Computed values

When ZrSnPt2Se8 (space group No. 12) is calculated with PBE0 (remark: doubtful: it includes the strain energy of another functional's geometry), the E − E(P2/m ordering) is -17.82 meV atom⁻¹.